First-principles data

crystal & space group & method & remark & magnetic moment per formula unit [μB] \\
\hline
RbFe4SbO7 & P63mc & DFT (r2SCAN) & - & 0.00 \\
CsRb2TlV2O6F2 & P-3m1 & DFT (r2SCAN) & - & 0.00 \\
yttrium aluminum nitride Y$_3$AlN$_4$ & I4/mmm & DFT (r2SCAN) & - & 0.00 \\
manganese ditelluride & Pnnm & DFT (r2SCAN) & - & 0.00 \\
KH$_3$F$_4$ & R$\bar{3}$c & DFT (PBE) & - & 0.00 \\
Ti6Fe7Cd16 & Fm-3m & DFT (PBE) & another spin order may be lower & 12.32 \\
palladium telluride Pd$_2$Te & Pnma & DFT (r2SCAN) & - & 0.00 \\
In2Ge3Te3O18 & P321 & hybrid DFT (HSE06) & - & 0.00 \\
cesium gold bromide Cs$_3$AuBr$_2$ & Immm & r²SCAN+rVV10 & - & 0.00 \\
strontium zinc antimonide SrZnSb$_2$ & P4/nmm & r²SCAN+rVV10 & - & 0.00 \\
Ba3InIr2O9 & P63/mmc & DFT (r2SCAN) & the magnetic order is undecided & 0.00 \\
Ag$_{32}$O$_{15}$N$_{16}$TeS$_8$ & P1 & r²SCANh & - & 0.00 \\
TiSn$_2$V$_3$(PO$_4$)$_6$ & P1 & r²SCAN+U & - & 5.00 \\
Y4InSe3 & R-3m & DFT (r2SCAN) & - & 0.00 \\
intermetallic RuNiPtTi & F$\bar{4}$3m & DFT (LDA) & - & 0.48 \\
copper(II) oxide & P4$_2$/m & r²SCAN+U & - & 0.00 \\
intermetallic Pd$_5$InAl$_2$ & I4/mmm & DFT (PBEsol) & - & 0.00 \\
titanium gallium nitride Ti$_4$GaN$_2$ & Cmcm & DFT (r2SCAN) & - & 0.00 \\
Li2MnP2O7 & C2/c & PBE+U & - & 0.00 \\
barium silver cobalt nitride Ba$_2$AgCoN$_2$ & Pmmm & DFT (r2SCAN) & - & 0.00 \\
hafnium beryllium boride HfBeB & P$\bar{6}$m2 & r²SCAN+rVV10 & - & 0.00 \\
manganese molybdenum iron arsenide MnMoFe$_2$As$_4$ & Pm & DFT (r2SCAN) & another spin order may be lower & 8.06 \\
intermetallic Co$_2$Pd$_3$Fe & Pmm2 & DFT (r2SCAN) & another spin order may be lower & 8.04 \\
B1 aluminum nitride & - & DFT (r2SCAN) & - & 0.00 \\